6H-ZnSe in P63mc, (21-30) surface, ending in half a plane of ZnSe over ZnSe, from the bulk band edges
functional: r2SCAN meta-GGA
surface electron affinity: 4.1 eV
experimental value: ZnSe (F-43m): surface electron affinity 4.09 eV (300 K)

Li1 N1 Sr1 in #131, (100) surface, terminated by a half-occupied layer of Li2N over Sr2N, from the bulk band edges
functional: r2SCAN meta-GGA
surface electron affinity: 2.1 eV

Ge1 S3 Sn1, 2D form
functional: DFT (PBEsol)
electron affinity: 3.8 eV

Ca3Cu2Zn2As4 in P-3m1, (01-13) surface, ending in Zn over As, from the bulk band edges
functional: HSE06 hybrid DFT
surface electron affinity: 2.9 eV

Ge1 O5 Y2 in #15, (20-1) surface, terminated by O over O, from the bulk band edges
functional: HSE06 hybrid DFT
surface electron affinity: 1.7 eV

Cd2Mn3O8 in C2/m, (100) surface, ending in Cd over 4 O, from the bulk band edges
functional: HSE06 hybrid DFT
surface electron affinity: 2.8 eV

BiInO3 in Pna21, (110) surface, ending in half a plane of Bi over half a plane of O, half a plane of Bi and 2 O, from the bulk band edges
functional: r2SCAN meta-GGA
surface electron affinity: 2.2 eV

Ba1 Ca4 Cu2 N4 in #130, (001) surface, terminated by 4 Ca over 4 N, from the bulk band edges
functional: r2SCAN meta-GGA
surface electron affinity: 1.7 eV

gurimite (Ba3V2O8), (0001) surface, terminated by Ba over 3 O, from the bulk band edges
functional: r2SCAN meta-GGA
surface electron affinity: 0.6 eV

Ba3 Mo1 O9 Zr2 in #12, (20-1) surface, terminated by Zr2MoO6 over Ba3O3, from the bulk band edges
functional: r2SCAN+U
surface electron affinity: 3.3 eV

Co1 P1 Se1 in #61, (001) surface, 11.1 Å thick
functional: DFT (PBEsol)
surface electron affinity: 4.6 eV

P1 Rh1 Sb1 in #14, (010) surface, terminated by SbP over Rh, from the bulk band edges
functional: r2SCAN meta-GGA
surface electron affinity: 4.7 eV